First-principles data

r²SCAN+rVV10 run on InAlSeS2 (space group Cmc21), at 600 K finished: phonon frequency at 50% of cumulative κ_lat (grain size 100 nm) = 49 cm-1, phonon frequency at 90% of cumulative κ_lat (grain size 100 nm) = 141 cm-1
EAM (force field) run on TiTaCu5Pt (space group Pmm2, orthorhombic), (001) biaxial strain, ε = -2.4% finished: energy difference ΔE with respect to the unstrained lattice = 9.006 meV per atom, mean in-plane stress σ_∥ (positive = tensile) = -4.611 GPa
r²SCAN+U run on bismuth iron molybdate (space group C2/c, monoclinic) finished: largest atomic magnetic moment = 3.85 μB, μ_0M_s = 0.00 T, energy of the lowest non-ferromagnetic order relative to the ferromagnetic state = -4 meV per magnetic atom
HSE06+D3(BJ) run on Hf2ZrNbS8 (space group P3m1, trigonal), chlorine on the sulfur site (Cl_S) (site 1 of 8), substituted fraction x = 1/32 finished: near-Fermi-level density of states (DOS, window half-width ≈ 0.4 eV) = 0.254 states/eV per atom
r²SCAN+U run on Bi2NiPdO6 (space group P2_1/c, monoclinic) finished: Pd–O nearest-neighbor distance = 2.01 Å, Ni–O nearest-neighbor distance = 2.06 Å, Bi–O nearest-neighbor distance = 2.31 Å
r²SCAN run on ScAgGaSn (space group Pmmm, orthorhombic) finished: modulus of rigidity = 40.3 GPa, tensile modulus = 104 GPa, Poisson's coefficient ν = 0.29, density ρ = 7.29 g/cm³, B = 83.5 GPa, elastic anisotropy (universal index) = 0.13
r²SCAN run on MgNi2Ir (space group Cmmm, orthorhombic) finished: interband ε_2 at 0.5 eV = 105, interband ε_2 at 0.75 eV = 54, interband ε_2 at 1 eV = 36, interband ε_2 at 1.25 eV = 33, interband ε_2 at 1.5 eV = 24, interband ε_2 at 2 eV = 18
HSE run on Bi2PdO4 (space group P4/ncc) finished: high-frequency dielectric constant = 5.68, refractive index = 2.38, birefringence δ = 0.020, electronic zero-frequency reflectivity R(0) = 0.167, α_e = 16.2 Å³ per formula unit
r²SCAN run on Hf3Ti2Ge3 (space group P6_3/mcm, hexagonal) finished: free-carrier plasma energy without interband screening = 2.57 eV, lowest unscreened intraband plasma energy over electric-field directions = 2.30 eV, first (lowest) plasmon energy = 18.66 eV, solar-weighted absorptance of an optically thick sample = 48 %, daylight transmission at 10 nm thickness = 18 %, width of the energy range where the principal components of Re ε differ in sign = 0.00 eV
r²SCAN run on La4MnSn8 (space group Pmm2) finished: tin 5s occupation number per atom = 1.4, Sn 5s-band center vs. E_F (occupied states) = -7.05 eV, tin 5p occupation number per atom = 2.7, Sn 5p-band center vs. E_F (occupied states) = -2.12 eV
r²SCAN with HSE06 band edges run on OsSbSe (space group P21/c), interstitial H, in the growth that favours it most finished: defect formation energy with E_F halfway between the VBM and CBM = 1.50 eV
r²SCAN run on Ba6Ru3O12Cl2 (space group P-3m1, trigonal) finished: ΔE_hull = 11 meV per atom, energy of cohesion = 5.27 eV atom⁻¹, density ρ = 5.21 g/cm³
r²SCAN run on PbAs2O6 (space group P-31m) finished: electron DOS effective mass = 0.38 m0, N_c at 300 K = 5.8e+18 per cm³, energy of the next conduction band above the lowest one = 2.07 eV, hole effective mass = 0.65 m0, valence-band density-of-states effective mass = 1.1 m0, effective valence band density of states (300 K) = 2.9e+19 per cm³
PBEsol+D3 run on Hg6SSeTe4 (space group P3m1, trigonal) (remark: doubtful: it includes the strain energy of another functional's geometry) finished: formation energy per atom = -0.09 eV atom⁻¹
first-order quasi-harmonic phonons in HSE06 (with r²SCAN's k-mesh correction) run on Mg2GaPN4 (space group Pmn21) finished: mean atomic volume at 300 K from the HSE06 hybrid functional with lattice vibrations included = 11.06 Å³/atom, HSE06 share of the thermal expansion from γ > 0 modes offset by γ < 0 modes at 300 K = 0.00 %
r²SCAN run on Ca2AgGa3 (space group Fmmm, orthorhombic) finished: interband ε_2 at 0.5 eV = 42, interband ε_2 at 0.75 eV = 31, interband ε_2 at 1 eV = 21, interband ε_2 at 1.25 eV = 18, interband ε_2 at 1.5 eV = 19, interband ε_2 at 2 eV = 17